Computed values

amorphous La2O3, Be on La's site, mean over sites; HSE06 hybrid DFT (remark: this method missed its lab check; a learned potential made the glass; only 1 of 6 sites gave a value); -1 → 0 charge transition level above the valence band top, atoms fixed in the relaxed structure of charge state -1 -0.18 eV; energy separation from the vertical -1 → 0 level up to the conduction band edge 4.81 eV
Ba2N4TiZr (P4mm); DFT-LDA; elastic stiffness c33 139.2 GPa; elastic stiffness c44 34.68 GPa; isotropic Poisson ratio (VRH) 0.328; longitudinal wave velocity of the polycrystalline aggregate 5.483 km s⁻¹; transverse wave speed c_T in a polycrystalline solid 2.772 km s⁻¹; Debye temperature Θ_D from the average sound velocity 365.2 K